Computed values

Crystal	Symmetry	Method	Result
RbLaCr2O8	P4/nnc	r²SCAN	number of electrons in occupied 4p states per Rb atom 6.0; centroid of the occupied Rb 4p PDOS (E_VBM = 0) -8.59 eV; number of electrons in occupied 5d states per La atom 1.0; centroid of the occupied La 5d PDOS (E_VBM = 0) -2.97 eV; number of electrons in occupied 4f states per La atom 0.2; centroid of the occupied La 4f PDOS (E_VBM = 0) -1.86 eV
CoNi3Si8	Pm-3m	r²SCAN	orientation-averaged linear CTE (100 K) 3.1 ppm/°C; orientation-averaged linear CTE (200 K) 7.4 ppm/°C; orientation-averaged linear CTE (300 K) 9.1 ppm/°C; orientation-averaged linear CTE (400 K) 9.8 ppm/°C; orientation-averaged linear CTE (500 K) 10.2 ppm/°C; orientation-averaged linear CTE (700 K) 10.6 ppm/°C